Computed values

[r2SCAN meta-GGA] LuSbO3 (space group R3m, rhombohedral): cell volume V (hexagonal axes) = 251.5 Å³, number of atoms in the cell = 15, volume per atom = 16.77 Å³